Calculated properties

[HSE06+SOC] wurtzstannite copper zinc tin sulphide, CB electrons: Seebeck coefficient S at T = 600 K and doping concentration 1e+18 cm⁻³ = -375 uV/K, Seebeck coefficient S at T = 600 K and doping concentration 1e+19 cm⁻³ = -190 uV/K, Seebeck coefficient S at T = 600 K and doping concentration 1e+20 cm⁻³ = -66 uV/K
[r²SCAN+SOC] alumotantite (aluminum orthotantalate), holes: Seebeck coefficient S at T = 600 K and doping concentration 1e+18 cm⁻³ = 759 uV/K, Seebeck coefficient S at T = 600 K and doping concentration 1e+19 cm⁻³ = 561 uV/K, Seebeck coefficient S at T = 600 K and doping concentration 1e+20 cm⁻³ = 364 uV/K, Seebeck coefficient S at T = 600 K and doping concentration 1e+21 cm⁻³ = 179 uV/K
[r²SCAN+SOC] gamma-Si3N4 (Fd-3m), electrons: Seebeck coefficient S at T = 600 K and doping concentration 1e+18 cm⁻³ = -560 uV/K, Seebeck coefficient S at T = 600 K and doping concentration 1e+19 cm⁻³ = -363 uV/K, Seebeck coefficient S at T = 600 K and doping concentration 1e+20 cm⁻³ = -177 uV/K, Seebeck coefficient S at T = 600 K and doping concentration 1e+21 cm⁻³ = -52 uV/K
[r²SCAN+SOC] calcite CaCO3 (R-3c), holes: Seebeck coefficient S at T = 600 K and doping concentration 1e+18 cm⁻³ = 830 uV/K, Seebeck coefficient S at T = 600 K and doping concentration 1e+19 cm⁻³ = 632 uV/K, Seebeck coefficient S at T = 600 K and doping concentration 1e+20 cm⁻³ = 434 uV/K, Seebeck coefficient S at T = 600 K and doping concentration 1e+21 cm⁻³ = 237 uV/K
[HSE06+SOC] ThGeS (I4/mmm), CB electrons: Seebeck coefficient S at T = 600 K and doping concentration 1e+18 cm⁻³ = 55 uV/K, Seebeck coefficient S at T = 600 K and doping concentration 1e+19 cm⁻³ = 55 uV/K, Seebeck coefficient S at T = 600 K and doping concentration 1e+20 cm⁻³ = 59 uV/K, Seebeck coefficient S at T = 600 K and doping concentration 1e+21 cm⁻³ = 37 uV/K
[HSE06+SOC] BaTi(AsO4)2 (C2/m), holes: Seebeck coefficient S at T = 600 K and doping concentration 1e+18 cm⁻³ = 770 uV/K, Seebeck coefficient S at T = 600 K and doping concentration 1e+19 cm⁻³ = 572 uV/K, Seebeck coefficient S at T = 600 K and doping concentration 1e+20 cm⁻³ = 374 uV/K, Seebeck coefficient S at T = 600 K and doping concentration 1e+21 cm⁻³ = 177 uV/K
[r²SCAN+SOC] NaLiY2F8 (Cmcm), CB electrons: Seebeck coefficient S at T = 600 K and doping concentration 1e+18 cm⁻³ = -529 uV/K, Seebeck coefficient S at T = 600 K and doping concentration 1e+19 cm⁻³ = -333 uV/K, Seebeck coefficient S at T = 600 K and doping concentration 1e+20 cm⁻³ = -151 uV/K, Seebeck coefficient S at T = 600 K and doping concentration 1e+21 cm⁻³ = -44 uV/K
[r²SCAN+SOC] CaZnOSe (P63mc), holes: Seebeck coefficient S at T = 600 K and doping concentration 1e+18 cm⁻³ = 568 uV/K, Seebeck coefficient S at T = 600 K and doping concentration 1e+19 cm⁻³ = 373 uV/K, Seebeck coefficient S at T = 600 K and doping concentration 1e+20 cm⁻³ = 198 uV/K, Seebeck coefficient S at T = 600 K and doping concentration 1e+21 cm⁻³ = 88 uV/K
[r²SCAN+SOC] YAlSi (Cmcm), electrons (remark: The undoped crystal's own electrons and holes change the coefficient by 10 μV/K or more up to 10²¹ per cm³ at 300 K, up to 10²¹ at 600 K and up to 10²¹ at 900 K, and the second set's often at heavier doping and lower temperature too. Those values, of which some even have their sign reversed, hang on the overlap, and on giving electrons and holes the same relaxation time. r2SCAN can close a real gap): Seebeck coefficient S at T = 600 K and doping concentration 1e+18 cm⁻³ = 7 uV/K, Seebeck coefficient S at T = 600 K and doping concentration 1e+19 cm⁻³ = 7 uV/K, Seebeck coefficient S at T = 600 K and doping concentration 1e+20 cm⁻³ = 8 uV/K, Seebeck coefficient S at T = 600 K and doping concentration 1e+21 cm⁻³ = 8 uV/K
[HSE06+SOC] Sn3As4 (P-43m), CB electrons: Seebeck coefficient S at T = 600 K and doping concentration 1e+18 cm⁻³ = -536 uV/K, Seebeck coefficient S at T = 600 K and doping concentration 1e+19 cm⁻³ = -342 uV/K, Seebeck coefficient S at T = 600 K and doping concentration 1e+20 cm⁻³ = -171 uV/K, Seebeck coefficient S at T = 600 K and doping concentration 1e+21 cm⁻³ = -66 uV/K
[HSE06+SOC] SrMoO4 (strontium molybdate(VI)) (Cmcm), holes: Seebeck coefficient S at T = 600 K and doping concentration 1e+18 cm⁻³ = 814 uV/K, Seebeck coefficient S at T = 600 K and doping concentration 1e+19 cm⁻³ = 616 uV/K, Seebeck coefficient S at T = 600 K and doping concentration 1e+20 cm⁻³ = 418 uV/K, Seebeck coefficient S at T = 600 K and doping concentration 1e+21 cm⁻³ = 229 uV/K
[r²SCAN+SOC] PtSeO3 (P21/m), CB electrons: Seebeck coefficient S at T = 600 K and doping concentration 1e+18 cm⁻³ = -743 uV/K, Seebeck coefficient S at T = 600 K and doping concentration 1e+19 cm⁻³ = -545 uV/K, Seebeck coefficient S at T = 600 K and doping concentration 1e+20 cm⁻³ = -348 uV/K, Seebeck coefficient S at T = 600 K and doping concentration 1e+21 cm⁻³ = -165 uV/K